Eu on Cd's site in CdZnSe2 (I-42d) (in the growth that favours it most) was studied in r²SCAN+rVV10 with HSE06 band edges, where its formation energy with Fermi level at valence band top (charge +1) equals 0.66 eV and its formation energy with Fermi level at valence band top (charge 0) equals 1.28 eV.